Calculated properties

## silver copper palladium fluoride AgCuPd2F8 (No. 2)
DFT-r2SCAN results
fractional change in magnetic moment per fractional change in volume: 0.09
bulk modulus: 46.3 GPa